Calculated properties

When La4Ge2Sb (I-42d, no. 122) is calculated with r²SCAN, the C11 is 91.3 GPa, the C12 is 21.9 GPa, the C13 is 33.9 GPa, the C33 is 106 GPa, the C44 is 24.8 GPa and the C66 is 21.8 GPa.

We ran r²SCAN on the (103) facet of LaRh2Si2N (I4/mmm, no. 139) (N termination above Rh) and found that its work function is 4.4 eV.

When Fe4Co4Ni5 (I4/m, no. 87) is calculated with r²SCAN, the heat of formation is -0.1 eV/atom.

We ran r²SCAN on Ni2RuRh2 (P-3m1, no. 164) and found that its mean atoms-in-molecules (AIM) charge on Ni is 0.07 e, its mean atoms-in-molecules (AIM) charge on Ru is 0.14 e and its mean atoms-in-molecules (AIM) charge on Rh is -0.13 e.